full-Heusler Ru$_{2}$MnSb / HSE06 / unit cell volume 238.3 Å³ / number of atoms in the cell 16 / volume per atom 14.89 Å³
InGe$_{3}$SbTe$_{5}$ [R3m] / r2SCAN+rVV10 / unit cell volume (hexagonal axes) 858.6 Å³ / number of formula units Z 3
Sn$_{7}$Be$_{16}$ReGe$_{8}$As$_{32}$ [P$\bar{4}$] / r2SCAN / unit cell volume 1336 Å³ / number of formula units Z 1
Ba2AgSi3 [Fddd] / r2SCAN / unit cell volume (96 atoms) 2559 Å³